Simulation summary

Within PET-OMat-S (machine-learned potential), NiS (nickel sulphide) (Fm-3m, cubic) is found to have a volume of the unit cell (8 atoms) of 105.6 Å³. Within HSE06+D3, AsF3 (trifluoroarsine) (Ama2, orthorhombic) is found to have a unit cell volume (Z = 4) of 274.2 Å³. AgZnCl3 (Cmc21) was studied in LDA, where its unit cell volume (Z = 4) equals 419.5 Å³. Within optB88-vdW, Mo3WS8 (Imm2, orthorhombic) is found to have a unit cell volume of 444.0 Å³ and a number of atoms in the cell of 24. Within PBE, Tl3Pb (P6_3/mmc, hexagonal) is found to have a unit cell volume (Z = 2) of 253.2 Å³ and a volume per atom of 31.65 Å³. Within r2SCAN, Heusler ScCu2In is found to have a unit cell volume (Z = 4) of 257.4 Å³. Within PET-MAD-S 1.6 (machine-learned potential), Sr2PtAuAl12 (I4/mmm, tetragonal) is found to have a cell volume V (32 atoms) of 646.8 Å³ and a volume per atom of 20.21 Å³. MgScNiCu (F-43m, cubic) was studied in MACE-MPA-0 (machine-learned potential), where its volume of the unit cell equals 253.1 Å³ and its number of atoms in the cell equals 16. Within GFN1-xTB (tight binding), SnSi2 (Cm, monoclinic) is found to have a conventional cell volume of 600.8 Å³ and a number of atoms in the cell of 24. Within r2SCAN, monoclinic AlNbO4 (C2/m) is found to have a volume of the conventional unit cell of 282.2 Å³, a number of atoms in the cell of 24 and a volume per atom of 11.76 Å³. LaMn4Al8 (I4/mmm) was studied in r2SCAN, where its unit cell volume equals 420.9 Å³ and its number of formula units Z equals 2. YScInN3 (Cmcm) was studied in SevenNet-0+D3(BJ) (machine-learned potential), where its volume of the conventional unit cell equals 310.3 Å³ and its number of formula units Z equals 4. Ti2AsTe2 (R-3m, rhombohedral) was studied in optB86b-vdW, where its cell volume V (hexagonal axes) equals 339.0 Å³ and its number of formula units Z equals 3. Nb8Ni3Pd (C2/m, monoclinic) was studied in PBEsol, where its conventional cell volume (Z = 2) equals 370.0 Å³. Within PBEsol, Au2TeS (Cmc21) (remark: doubtful) is found to have a unit cell volume (16 atoms) of 374.8 Å³. K2HgTiS4 (I-4, tetragonal) was studied in r²SCAN+rVV10, where its unit cell volume (16 atoms) equals 433.6 Å³.